Calculated properties

Mn2FeSi (No. 216), wavelength: 633, thickness: 10; r²SCAN; b* value: 3; chroma C*: 4; α_sol (flat surface): 46 %; T_vis (daylight, 10 nm thick film): 16 %; spectral bandwidth of optical hyperbolicity: 0.00 eV; reflectivity difference ΔR between polarisations at λ = 633 nm: 0 points